Computed values

Formula  Space group  Theory  Enthalpy of mixing ΔH_mix from the Pm end members Mg3ZnSe3Te and Mg3HgSe3Te [meV atom⁻¹]  Hole conductivity effective mass (directional harmonic mean) [m0]
Mg6ZnHgSe6Te2  Cm  HSE06 hybrid DFT  0.405  0.368